According to r²SCAN, ScMn₂Pd₈ in C2/m has a largest local spin moment inside an integration sphere of 4.14 μ_B.